Computed values

Formula & Space group & System & Functional & Remark & Result & observed \\
\hline
Ge2 Li1 Mo1 O6 & C2/c & - & r2SCAN+U & - & O 2p orbital occupancy per atom 5.0; normalized first moment of the occupied O 2p projected density of states about the VBM -3.85 eV & - \\
O6 Sc2 W1 & P321 & - & DFT-r2SCAN & - & ρ 5.84 g/cm^3; E_hull (compound itself excluded from the hull) -9 meV/atom; cohesive energy (E_coh) 6.88 eV/atom & - \\
Zr6Pd7Sn10 & C222 & (100) surface, slab: large & DFT-r2SCAN & - & DFT-r2SCAN CO adsorption energy -0.20 eV & - \\
Th2OsPt3Si4 & P-4m2 & - & DFT-r2SCAN & - & DOS at the Fermi level 0.30 per eV per atom & - \\
Br1 F4 N1 O2 & Pnma & - & r2SCAN+rVV10 & - & modulus of the bromine nuclear quadrupole coupling e²Qq/h 360 MHz; highest pure quadrupole resonance frequency of bromine 180 MHz & - \\
Hf1 O2 & Pca2₁ & hafnium monovacancy neighboring a zirconium dopant on a hafnium site & DFT-r2SCAN & Zr_Hf–v_Hf can rearrange into a lower defect & metastable trap level Et − Ev (2-/3-) 1.17 eV & - \\
SrGa2S4 & I422 & at 300 K & DFT-r2SCAN & - & phonon frequency below which 50% of the heat is carried for a grain size of 100 nm 83 cm⁻¹; phonon frequency below which 90% of the heat is carried for a grain size of 100 nm 163 cm⁻¹ & - \\
Li2Ni2Mo3O12 & Pnma & - & r2SCAN+U & - & ρ 4.42 g/cm^3; E_hull (compound itself excluded from the hull) -6 meV/atom & density = 4.36 g/cm³ (single crystal) \\
Ti2MoIr & P4/mmm & - & DFT-r2SCAN & - & Ti 3d projected DOS at the Fermi level (states/eV per Ti atom) 0.41; Mo 4d projected DOS at the Fermi level (states/eV per Mo atom) 1.02; Ir 5d projected DOS at the Fermi level (states/eV per Ir atom) 0.27 & - \\
RuCl2F5 & P-1 & 99Ru Mössbauer spectrum & r2SCAN+rVV10 & - & mean IS (vs. metallic Ru) -0.13 mm/s & - \\
La15 Sc1 Y4 & P4/mmm & - & DFT-r2SCAN & - & closest La–La contact distance 3.68 Å; nearest-neighbour La–Sc distance 3.68 Å; nearest-neighbour La–Y distance 3.73 Å & - \\
Si2 V2 W1 & P4/mbm & - & DFT-r2SCAN & - & V 3d projected DOS at the Fermi level (states/eV per V atom) 1.07; W 5d projected DOS at the Fermi level (states/eV per W atom) 0.99; Si 3p projected DOS at the Fermi level (states/eV per Si atom) 0.062 & - \\
Al4 Gd3 O12 Sm1 & Pm & - & DFT-r2SCAN & - & nearest-neighbour Al–O distance 1.90 Å; nearest-neighbour Gd–O distance 2.30 Å; nearest-neighbour Sm–O distance 2.32 Å & - \\
F6 Sn1 Zn1 & R3̄ & fluorine monovacancy, at the allowed chemical potentials that minimize its formation energy & r2SCAN with HSE06 band edges & - & E_form (EF at midgap) 0.19 eV & - \\
La1 O6 Sb1 Ti1 & P312 & - & DFT-r2SCAN & signs depend on the cell's orientation & SHG tensor component d22 1.45 pm/V & - \\
SrCoMoN3 & P21 & - & r2SCAN+rVV10 & - & formation energy -0.6 eV/atom & - \\
C1 Ga2 Mn2 Y1 & P4/mmm & - & DFT-r2SCAN & - & B0 115 GPa & - \\
F4 I1 Na1 & I4/mcm & - & DFT-r2SCAN & - & in-plane electron effective mass m*ab 1.4 mₑ; electron effective mass along the c axis 1.1 mₑ & - \\
Ba2 Fe1 O6 Y1 & Fm3̄m & 600 K & r2SCAN+U & - & phonon frequency below which 50% of the heat is carried for a grain size of 100 nm 86 cm⁻¹; phonon frequency below which 90% of the heat is carried for a grain size of 100 nm 269 cm⁻¹ & - \\
Ag2 Ga4 Mg3 & C2/m & - & DFT-r2SCAN & - & plasma energy 5.20 eV; rms electron group velocity at EF 8.24 ×10⁵ m/s; ρλ 16.1 ×10⁻¹⁶ Ω m²; ωp,min 4.37 eV; maximum plasma frequency 5.80 eV; best-axis ρλ 13.5 ×10⁻¹⁶ Ω m² & - \\
Sc4InGaN6 & C2/m & - & DFT-PBEsol & - & B0 206 GPa & - \\
alpha-Zn3P2 & P42/nmc & - & r2SCANh & - & calculated energy band gap 1.2 eV & band gap = 1.5 eV (tetragonal, direct) \\
O7 Pt3 Zn1 & Pmn2₁ & - & DFT-r2SCAN & - & ρ 9.64 g/cm^3; cohesive energy (E_coh) 4.25 eV/atom & - \\
Br4 I2 Re1 Tl2 & C2/m & - & r2SCAN+rVV10 & - & largest sphere-integrated spin magnetic moment 1.91 μB & - \\
O6 Ru1 Zr2 & Pc & - & DFT-r2SCAN & - & largest atomic magnetic moment 1.15 μB; magnetisation μ0M 0.01 T; magnitude of the spin polarisation P at the Fermi energy 15 % & - \\
Ge6 Pd4 Sc5 & Immm & - & DFT-r2SCAN & - & formation energy -0.9 eV/atom & - \\
MgTe₁₋ₓSeₓ (x = 0.25) & P6₃mc & random solid solution & DFT-HSE06 & - & calculated band gap with SOC 2.93 eV; calculated band gap bowing parameter 1.57 eV; bowing parameter with spin-orbit coupling 1.64 eV & - \\
Li4 Pu3 S8 Y1 & R3̄m & - & DFT-r2SCAN & - & nearest-neighbour Li–S distance 2.75 Å; nearest-neighbour Y–S distance 2.75 Å; nearest-neighbour Pu–S distance 2.78 Å & - \\
Cl6 I2 Na3 Pa1 & C2/m & - & r2SCAN + spin-orbit coupling & - & valence-band spin-splitting energy 0.00 meV; k-linear spin-splitting coefficient of the valence band 0.00 eV Å; conduction band spin-splitting energy 0.00 meV; conduction-band spin-splitting coefficient α 0.00 eV Å & - \\
Cs1 P2 S7 Sb1 & C2 & - & r2SCAN+rVV10 & - & energy above hull (E_hull) 4 meV/atom; cohesive energy (E_coh) 3.48 eV/atom; ρ 3.07 g/cm^3; formation enthalpy with spin-orbit coupling -0.553 eV/atom & - \\
Al3 Mg3 Sc2 & P6̄m2 & - & DFT-r2SCAN & - & interband contribution to ε2 at 0.5 eV 37; interband contribution to ε2 at 0.75 eV 39; interband contribution to ε2 at 1 eV 38; interband contribution to ε2 at 1.25 eV 35; interband contribution to ε2 at 1.5 eV 36; interband contribution to ε2 at 2 eV 24 & - \\
InCm₂SbO₇ & Imma & - & DFT-r2SCAN & - & total magnetization 0.00 μB per formula unit & - \\